Simulation summary

* Rb2SrCaAsP (Pm), +3% uniaxial strain along [100]: PBEsol energy relative to the unstrained cell 2.424 meV/atom, uniaxial stress, positive in tension 0.760 GPa
* Na2TaBiO6 (R3), +1.6% biaxial strain in the (0001) plane, other dimensions held: PBEsol energy relative to the unstrained cell 5.866 meV/atom, mean in-plane stress, positive in tension 4.533 GPa
* hcp elemental ruthenium (P6$_{3}$/mmc, no. 194), uniaxial strain ε = +3% along [0001]: MACE-MPA-0 (machine-learned potential) energy relative to the unstrained cell 20.78 meV/atom, uniaxial stress, positive in tension 15.77 GPa
* monoclinic Zn$_{4}$S$_{2}$SeTe (Pm, no. 6), (001) biaxial strain, ε = -0.8%: PET-OMAD-S (machine-learned potential) energy relative to the unstrained cell 1.053 meV/atom, mean in-plane stress, positive in tension -0.959 GPa